First-principles data

Task: estimate the r2SCAN+rVV10 result for TlCuTe2 [I-42d].
Answer: total spin moment 0.00 μB/formula unit

Q: What does HSE06 give for Cr3ReO8 [P-3m1] (remark: the magnetic order is undecided)?
A: The total spin moment is 0.00 μB/formula unit.

Q: What does HSE06 give for CuGaBPO6 [Cc]?
A: The total spin moment is 0.00 μB/formula unit.

Q: What does r2SCAN give for PrIr2B2 [Fddd] (remark: 4f moments left out)?
A: The total spin moment is 0.00 μB/formula unit.

Q: What does r2SCAN give for V3FeRu [C2/m]?
A: The total spin moment is 1.8 μB/formula unit.

Q: What does r2SCAN+rVV10 give for BaTl2Sb [P4mm]?
A: The total spin moment is 0.00 μB/formula unit.

Q: What does PBE+U give for Ni4SnO8 [R-3m] (remark: another spin order may be lower)?
A: The total spin moment is 4.00 μB/formula unit.

Task: estimate the PBEsol result for Gd3GaO [Pm-3m] (remark: not the ground state).
Answer: total spin moment 21.11 μB/formula unit

Q: What does r2SCAN+rVV10 give for Rb2ScCl5 [P4/mmm]?
A: The total spin moment is 0.00 μB/formula unit.

Q: What does AM05 give for CrTaN2 [P4/mmm] (remark: another spin order may be lower)?
A: The total spin moment is 2.29 μB/formula unit.

Task: estimate the HSE06 result for inverse spinel Zn2SnO4 [Imma].
Answer: total spin moment 0.00 μB/formula unit

Task: estimate the r2SCAN result for Al6ON3 [C2/m].
Answer: total spin moment 0.00 μB/formula unit

Task: estimate the HSE06 result for Gd2O3 [P-4m2] (remark: another spin order may be lower).
Answer: total spin moment 14.0 μB/formula unit

Task: estimate the r2SCAN result for Ba2Zn(PO4)2 [C2/m].
Answer: total spin moment 0.00 μB/formula unit

Q: What does r2SCAN give for YIr3GaSi [P-6m2]?
A: The total spin moment is 0.00 μB/formula unit.

Q: What does r2SCAN give for Cd2TiO4 [Fd-3m]?
A: The total spin moment is 0.00 μB/formula unit.

Task: estimate the PBEsol result for Mn2RhIn [F-43m] (remark: not the ground state).
Answer: total spin moment 7.49 μB/formula unit

Task: estimate the r2SCAN+U result for KMoO(P2O7) [P21/c].
Answer: total spin moment 0.00 μB/formula unit

Q: What does r2SCAN+U give for CrNbMo2O10 [Pmc21]?
A: The total spin moment is 0.00 μB/formula unit.

Q: What does r2SCANh give for Sr2Ta2O7 [Cmcm]?
A: The total spin moment is 0.00 μB/formula unit.

Task: estimate the PBE result for La8Ir3Si3 [R3].
Answer: total spin moment 0.00 μB/formula unit

Q: What does PBEsol give for Cr3Ni12Zn [P4/mmm] (remark: the magnetic order is undecided)?
A: The total spin moment is 4.66 μB/formula unit.

Task: estimate the rev-vdW-DF2 result for Th2BI2 [R-3m].
Answer: total spin moment 0.00 μB/formula unit

Task: estimate the r2SCAN result for InAlS2 [C2/m].
Answer: total spin moment 0.00 μB/formula unit

Task: estimate the HSE06 result for Sc2TeS2 [Immm].
Answer: total spin moment 0.00 μB/formula unit

Q: What does r2SCAN give for La4Co3Ge8 [Pmm2]?
A: The total spin moment is 0.00 μB/formula unit.

Task: estimate the r2SCAN result for Pm2Pt4P3 [I-4m2] (remark: 4f moments left out).
Answer: total spin moment 0.00 μB/formula unit

Q: What does r2SCAN+rVV10 give for ScHBr [R-3m]?
A: The total spin moment is 0.00 μB/formula unit.

Task: estimate the r2SCAN result for LiCo2Ga [I4/mmm] (remark: the magnetic order is undecided).
Answer: total spin moment 2.65 μB/formula unit

Q: What does r2SCAN give for Mo3Ni11C2 [Cmmm] (remark: the magnetic order is undecided)?
A: The total spin moment is 3.11 μB/formula unit.

Q: What does r2SCAN give for SrN4 [I4/mmm] (remark: the magnetic order is undecided)?
A: The total spin moment is 0.5 μB/formula unit.

Task: estimate the r2SCAN+rVV10 result for CuGe10MoTe8Se4 [P3m1] (remark: the magnetic order is undecided).
Answer: total spin moment 0.00 μB/formula unit